{"formula": "ClCrCs2I5In", "sg": "I4mm, #107", "xc": "HISS", "remark": "not the ground state; doubtful: it includes the strain energy of another functional's geometry", "energy of mixing from Cs2InCrCl6 and Cs2InCrI6 in the Fm-3m structure [meV/atom]": 6.217}